According to DFT-r2SCAN, Ir2Co (C2/m) has a net magnetic moment of 0.00 μB per formula unit.

According to r2SCAN0, ThMg16Si7O32 (P-43m) has a total magnetic moment per formula unit of 0.00 μB.

At the DFT-r2SCAN level, CaCu4As2 (R-3m) shows a total spin moment per formula unit of 0.00 μB.

According to r2SCAN+rVV10, GaCd3Cu8GdGe3Te4Se12 (Pm) (remark: the magnetic order is undecided) has a magnetic moment of 7.00 μB/formula unit.

According to DFT-r2SCAN, SnTi2O6 (P42/mnm) has a total magnetic moment of 0.00 μB/formula unit.

At the BEEF-vdW level, GdAl2 (Fd-3m) shows a total spin moment of 7.35 μB per formula unit.

At the DFT-r2SCAN level, Be2PtMn (Fm-3m) shows a total spin moment per formula unit of 3.49 μB.

According to r2SCAN+U+rVV10, IrFe2Br8 (Cm) has a total spin moment per formula unit of 0.00 μB.

According to DFT-PBE, TiYLa2O6 (P3m1) (remark: another spin order may be lower) has a net magnetic moment of 1.0 μB/formula unit.

According to PBEsol+SOC, Cs2NiPdCoS4 (C2/m) (remark: another spin order may be lower) has a net magnetic moment of 1.00 μB per formula unit.

At the r2SCAN+rVV10 level, AlIn7As8 (P21212) shows a total spin moment of 0.00 μB/formula unit.

At the r2SCAN+U level, Li6MnV3(PO4)6 (P1) shows a magnetic moment of 10.0 μB/formula unit.

At the r2SCAN+rVV10 level, Al9Ni2Ca3 (Immm) shows a net moment of 0.00 μB/formula unit.

At the r2SCAN+rVV10 level, Ba2AgAsSe (P63/mmc) shows a net magnetisation of 0.00 μB per formula unit.

At the DFT-r2SCAN level, AgLuSe2 (R-3m) shows a total magnetic moment of 0.00 μB per formula unit.

At the r2SCAN+rVV10 level, YbO (Fm-3m) shows a net moment of 0.00 μB/formula unit.